TaNi2Ag (P4/mmm); r²SCAN+rVV10; volume of the unit cell (Z = 1) 55.84 Å³; volume per atom 13.96 Å³
Cr₂Os (Fd3̄m); OFR2; volume of the unit cell 286.0 Å³; number of atoms in the cell 24
rocksalt cadmium(II) sulfide (Fm3̄m); r2SCAN; volume of the unit cell 162.7 Å³; number of atoms in the cell 8; volume per atom 20.34 Å³
Pt7Li3 (C2/m); PBEsol; volume of the unit cell (Z = 2) 279.4 Å³
Li₂CrO₂ (P3̄m1); PBEsol (remark: not the ground state); volume of the unit cell (Z = 1) 62.03 Å³
Fe₉Pt₂Pd (P4/mmm); EAM (force field); volume of the unit cell (12 atoms) 146.1 Å³
TiPd₂O₆ (P3̄1m); HSE06; volume of the unit cell 91.76 Å³; number of atoms in the cell 9
aluminium dichloride (Pnna); PET-OMat-S (machine-learned potential); volume of the unit cell (Z = 8) 831.6 Å³
Cu2GeTe2Se (Imm2); r2SCAN; volume of the unit cell (12 atoms) 302.4 Å³
Sn₂PbSi (R3m); SevenNet-l3i5 (machine-learned potential); volume of the unit cell (hexagonal axes, Z = 3) 411.0 Å³
NiMnP₂O₇ (C2); r²SCAN+U; volume of the unit cell (22 atoms) 240.9 Å³
KGaSe₂ (I4̄2d); PBEsol; volume of the unit cell (16 atoms) 453.7 Å³; volume per atom 28.36 Å³
FeNi₅ (Cmmm); EAM (force field); volume of the unit cell (12 atoms) 132.2 Å³
AlPb₂NbO₆ (Pmm2); SevenNet-0+D3(BJ) (machine-learned potential); volume of the unit cell (Z = 1) 125.6 Å³
SrCd3Ga (I4mm); HSE12; volume of the unit cell (10 atoms) 255.4 Å³; volume per atom 25.54 Å³
GdOCl (R-3m); r²SCAN+rVV10; volume of the unit cell (hexagonal axes, 18 atoms) 357.5 Å³
LaZn (Pm-3m); r2SCAN; volume of the unit cell 52.85 Å³; number of atoms in the cell 2; volume per atom 26.42 Å³
InB₄P₃Sb₂ (R3m); r²SCAN+rVV10; volume of the unit cell (hexagonal axes) 500.8 Å³; number of formula units Z 3
Cs₃Ag₃AsP (R3m); r2SCAN; volume of the unit cell (hexagonal axes, 24 atoms) 784.8 Å³
MgZn₂CdO₄ (Pm); r2SCAN; volume of the unit cell 107.9 Å³; number of atoms in the cell 8
YMoN₃ (C2/c); r2SCAN; volume of the unit cell 595.2 Å³; number of formula units Z 8
Na (P63/mmc); MACE-MPA-0 (machine-learned potential); volume of the unit cell 72.93 Å³; number of atoms in the cell 2
TaWMo₂ (P4/mmm); EAM (force field); volume of the unit cell 65.05 Å³; number of atoms in the cell 4; volume per atom 16.26 Å³
InBiO4 (Cmcm); r²SCAN+rVV10; volume of the unit cell 356.5 Å³; number of atoms in the cell 24
Ti₈ON₃ (C2/m); r2SCAN; volume of the unit cell 294.5 Å³; number of atoms in the cell 24; volume per atom 12.27 Å³
Ag₂GeS₃ (Cc); PET-OMAD-S (machine-learned potential); volume of the unit cell 516.0 Å³; number of atoms in the cell 24
Cd₄SeTe₃ (P4/mmm); SevenNet-0 (machine-learned potential); volume of the unit cell 222.3 Å³; number of formula units Z 1; volume per atom 27.79 Å³
BaSiN₂ (P3m1); PBE+D3(BJ); volume of the unit cell 62.70 Å³; number of atoms in the cell 4; volume per atom 15.67 Å³
Hf₃TiO₈ (P2/m); PBE; volume of the unit cell 148.0 Å³; number of formula units Z 1; volume per atom 12.33 Å³
layered perovskite Sr2RuO4 (I4/mmm); PBEsol; volume of the unit cell (14 atoms) 186.1 Å³
MnRuSn₄ (I422); r2SCAN; volume of the unit cell 240.1 Å³; number of atoms in the cell 12
Sc₆Ru₂Bi (Immm); r2SCAN; volume of the unit cell 785.5 Å³; number of atoms in the cell 36